DFT results

At the SG4 level, Zn<sub>2</sub>Al<sub>3</sub>InSi<sub>2</sub>N<sub>8</sub> (C2) shows a volume of the conventional unit cell (32 atoms) of 347.1 Å³ and a volume per atom of 10.85 Å³.

According to r2SCAN+U+rVV10, Ga<sub>2</sub>SnVO<sub>4</sub> (C2/m) has a volume of the conventional unit cell (Z = 8) of 789.8 Å³.